DFT (r2SCAN) run on ordered W₀.₅Mo₀.₅ in P4/nmm, no. 129, (100) surface plane, outermost layer WMo, subsurface WMo finished: perpendicular relaxation of the outermost tungsten atoms away from the slab's central plane = -0.10 angstrom, perpendicular relaxation of the outermost molybdenum atoms away from the slab's central plane = -0.07 angstrom